First-principles data

Hf4PdC3 (R-3m), compare: mixture by RPBE against the same mixture relaxed again -> energy in RPBE above the mixture of its competing phases 48 meV per atom
Sr4MoO6 (R-3c), compare: mixture by RPBE against the same mixture relaxed again -> energy in RPBE above the mixture of its competing phases 55 meV per atom